Formula; Symmetry; Method; Calculated difference between the minimum direct gap and the fundamental gap with the TASK functional [eV]
Ba3O2(O2); P4/nmm, No. 129; TASK; 0.32
Sr2GeO4; P21/c; TASK; 0.00
AgHgZnInSeS3; P2221, No. 17; TASK; 0.00
HgTi(AsO4)2; C2/m, No. 12; TASK; 0.00
AgAlSiTe4; I-4, No. 82; TASK; 0.42
Ta2O5; Pmmn, No. 59; TASK; 0.61